DFT results

Formula	Space group	Case	Functional	Result
CsNaSnO3	Cmcm, #63	XPS Na 1s signal	hybrid DFT (HSE06)	VBM-referenced binding energy (BE) 1067.75 eV
potassium tetrafluorocobaltate(II)	C2/m, #12	XPS Co 2p3/2 signal	r2SCAN+U	VBM-referenced binding energy (BE) 780.74 eV
Mg2In2Se5	P-3m1	Mg 2p3/2 core level	hybrid DFT (HSE06)	VBM-referenced binding energy (BE) 49.31 eV
Cs2Zr(IO3)6	R-3, #148	XPS O 1s signal	hybrid DFT (HSE06)	VBM-referenced binding energy (BE) 527.19 eV
NASICON-type CuTi2(PO4)3	-	XPS O 1s signal, reference: IrO2, in space group 136	DFT (r2SCAN)	VBM-referenced binding energy (BE) 531.34 eV; XPS chemical shift 1.34 eV; initial-state shift -0.73 eV; final-state contribution to the core-level shift 2.07 eV
hexagonal Ge2Sb2Te5	P-3m1	Sb 3d core level, reference: antimony, in space group 166	DFT (r2SCAN)	VBM-referenced binding energy (BE) 528.78 eV; XPS chemical shift 0.58 eV; initial-state shift 0.39 eV; final-state contribution to the core-level shift 0.19 eV
delafossite LaCuO2	R-3m	Cu 2p core level, reference: copper, in space group 225	DFT (r2SCAN)	VBM-referenced binding energy (BE) 932.13 eV; XPS chemical shift -0.57 eV; initial-state shift -1.83 eV; final-state contribution to the core-level shift 1.26 eV
WMoSe4	P-6m2, #187	XPS W 4f7/2 signal	hybrid DFT (HSE06)	VBM-referenced binding energy (BE) 31.49 eV